Calculated properties

Mg2HgTe3 (Imm2), temperature: 600, bands: hse06, carriers: electrons, doping: 19 by r2SCAN's bands fitted to HSE06's (with spin-orbit coupling) → band gap used in the calculation (HSE06 with spin-orbit coupling) 1.78 eV
BaY2Te4 (Pnma), at 300 K by r2SCAN+rVV10 → lattice thermal conductivity along the a axis within a single 100 nm grain 0.90 W/m-K, intragrain lattice thermal conductivity along b for a grain size of 100 nm 2.2 W/m-K, κ_L ∥ c (within one 100 nm grain) 0.97 W/m-K
CrIr4 (I4/m) by r²SCAN → nearest-neighbour Cr–Ir distance 2.68 Å
Mn3GaN (manganese gallium nitride) (Pm-3m) by r²SCAN → density of electronic states at ε_F 0.52 per eV per atom
C17H12BrNO (P-1) by r2SCAN+rVV10 → stiffness matrix element C11 23.9 GPa, stiffness matrix element C12 12.4 GPa, stiffness matrix element C13 4.6 GPa, stiffness matrix element C22 14.3 GPa, stiffness matrix element C23 5.8 GPa, stiffness matrix element C33 38.2 GPa
Ta2NbSi (Ama2) by HSE06 → density of states within about 0.4 eV of the Fermi energy 0.766 states/eV per atom, max. Γ phonon freq. (computed cell) 265.7 1/cm
InO(OH) (indium oxyhydroxide) (Pmn21), electrons as charge carriers by HSE06+SOC → peak τ-scaled power factor σS²/τ at 300 K 2.2 ×10¹⁰ W/(m K² s), peak τ-scaled power factor σS²/τ at 600 K 6.1 ×10¹⁰ W/(m K² s), peak τ-scaled power factor σS²/τ at 900 K 11 ×10¹⁰ W/(m K² s)
ordered HfAs0.5P0.5 (P63/mmc) by r²SCAN → energy below which phonons contribute half of the electrical resistivity at 77 K 13 meV
Fm-3m Au(100) on F-43m InSb(100) by r2SCAN+rVV10 with HSE06 band edges (remark: this method failed a lab check: a barrier's change between two metals on one substrate) → n-type Schottky barrier height 0.0173 eV, p-type Schottky barrier height 0.0715 eV; vs experiment: Au on InSb: Schottky barrier for electrons 0.17 eV, Schottky barrier for holes 0 eV (interface Fermi level relative to valence-band maximum)
Fe3Sn2 (Pnma) by r²SCAN → ⟨q_Bader⟩(Fe) 0.03 e, ⟨q_Bader⟩(Sn) -0.05 e
PaIrPd2 (P4/mmm) by r²SCAN → calculated energy gap 0.00 eV
Y2PdAl8 (P4/mmm) by r²SCAN → R(450 nm) 60 %, R(550 nm) 57 %, R(633 nm) 55 %, R(650 nm) 54 %
KMnVTe3 (P21/m) by r2SCAN+rVV10 shifted to the HSE06 gap → calculated excess of the optical onset over the energy gap 0.27 eV, optical absorption edge at 10 μm⁻¹ (direct transitions only) 1.07 eV, direct optical absorption coefficient α at λ = 589 nm 18 per μm, limiting efficiency of a 0.5-micrometre-thick solar cell based on the direct absorption spectrum 4.3 %
CuPdOSe (P4/nmm) by r²SCAN → Cu 3d projected DOS at the Fermi level (states/eV per Cu atom) 0.25, Pd 4d projected DOS at the Fermi level (states/eV per Pd atom) 0.34, O 2p projected DOS at the Fermi level (states/eV per O atom) 0.28, Se 4p projected DOS at the Fermi level (states/eV per Se atom) 0.37
Hf3Ni4Ge4 (Immm) by r²SCAN → R(450 nm) 47 %, R(550 nm) 48 %, R(633 nm) 49 %, R(650 nm) 49 %
USbTe (P4/nmm), point defect Mo_U, 1 in 8 by GGA-PBEsol → density of states within about 0.4 eV of the Fermi energy 1.929 states/eV per atom, spin polarisation of the electronic states near the Fermi level 80.54 %, net spin magnetisation per cell 19.53 μB, highest spin moment of any atom 2.347 μB
Ag13Sb2 (P-1) by r²SCAN → total DOS at the Fermi energy calculated with SOC 0.27 per eV per atom
KC6O3NH2Cl2 (P-1) by HSE06 → calculated band gap energy E_g of the free-standing monolayer 2.18 eV
Cs2TlAlCl6 (Fm-3m), -0.75% biaxial strain in the (111) plane by GLLB-SC → calculated direct band gap 6.640 eV
Ga8TaTe7 (P-3m1), far pair by HSE06+D3(BJ) (remark: doubtful: it includes the strain energy of another functional's geometry) → E_int of the pair (< 0 for attraction) -3.365 eV
TlBiP2S6 (P21) by r²SCAN → stiffness matrix element C44 14.9 GPa, stiffness matrix element C55 10.5 GPa, stiffness matrix element C66 9.8 GPa, stiffness matrix element C15 0.8 GPa, stiffness matrix element C25 0.8 GPa, stiffness matrix element C35 3.8 GPa
Au6Ge2Sb (C2/m) by r²SCAN → nearest-neighbour Au–Ge distance 2.60 Å, nearest-neighbour Au–Sb distance 2.76 Å
ordered Ga1.5Al0.5O3 (P-1), point defect Ga_Al, in the growth that favours it most by r2SCAN with HSE06 band edges → defect formation energy of the 0 charge state for E_F at the valence band edge 0.12 eV
P3221 SiO2(10-10) on P21/c Sr2B2O5(101) by r2SCAN+rVV10 → interface separation energy 1.79 J/m^2, shortest interatomic distance across the interface 1.64 Å, interfacial dipole 5.97 eV
SrAg2AsS4 (I222) by HSE06 → calculated energy gap 0.00 eV
CoRu3 (P63/mmc) by r²SCAN (remark: metallic, and in good metals electrons carry most of the heat) → bulk/shear modulus ratio 1.86, compressional wave velocity 6.49 km s⁻¹, transverse sound velocity 3.63 km s⁻¹, v_m 4.04 km s⁻¹, Debye characteristic temperature 515 K, lower limit of lattice thermal conductivity 1.4 W/m-K
CaRuO4 (Pbcn) by r²SCAN → rms displacement u_rms of Ca along [100] at T = 298 K 0.094 Å, rms displacement u_rms of Ca along [010] at T = 298 K 0.104 Å, root-mean-square displacement of calcium along the c axis at 298 K 0.109 Å, rms displacement u_rms of Ru along [100] at T = 298 K 0.090 Å, rms displacement u_rms of Ru along [010] at T = 298 K 0.090 Å, root-mean-square displacement of ruthenium along the c axis at 298 K 0.079 Å
Ti2MoNi (P4/mmm) by r²SCAN → interband ε_2 at 0.5 eV 83, interband ε_2 at 0.75 eV 64, interband ε_2 at 1 eV 46, interband ε_2 at 1.25 eV 33, interband ε_2 at 1.5 eV 29, interband ε_2 at 2 eV 35
Fe2Ni8Ge (C2/m), (51-1) surface by r²SCAN → surface energy γ 1.96 J/m^2
Au5ZnGa (Cmcm) by r²SCAN → real part of the dielectric function at 633 nm -14, absorptive part ε_2 of the complex permittivity for 633 nm light 17
ordered Ba0.25Ca0.75Pd2 (P3m1), neutral point defect N_i, 36-atom cell by r²SCAN → displacement d_max of the most displaced host atom 0.344 Å
Lu2Ti4O11 (C2/c), point defect Lu_Ti, site 8f at 0.03 0.48 0.4 by HSE06 (remark: further charges may be stable) → (+/0) CTL above the VBM 0.37 eV, (+/0) CTL below the CBM 4.44 eV, (0/-) CTL above the VBM 0.91 eV, (0/-) CTL below the CBM 3.90 eV